Computed values

Bi4Ti3O12 (bismuth titanium oxide) (Aea2, #41) by r2SCAN, on the structure from HSE06, of the electrons alone, at long wavelengths => r2SCAN refractive index 2.467, optical birefringence from the r2SCAN functional 0.096 [measured: Bi4Ti3O12 (phase not stated): refractive index 2.59 (single crystal)]